Calculated properties

crystal & space group & functional & logarithmic derivative of the magnetic moment with respect to volume & bulk modulus [GPa] \\
\hline
CrV11 & #65 & r²SCAN & 9.78 & 146 \\
FrKN4 & #141 & r²SCAN & 0.76 & 19.3 \\